Calculated properties

We ran r²SCAN, quasi-harmonic to first order, at constant pressure, with the electrons' part, if any on ZrFe₄Al in #216 and found that its heat capacity at constant pressure at 300 K (r2SCAN) is 145.8 J/(mol K).
When ScVSi in P4/nmm is calculated with r2SCAN meta-GGA, the E_hull is 2 meV/atom, the cohesive energy is 5.14 eV per atom, the electronic density of states at the Fermi level N(EF) is 0.50 per eV per atom, the band-structure Sommerfeld coefficient γ_band is 3.54 mJ/(mol K²) and the volumetric mass density is 4.14 g/cm3.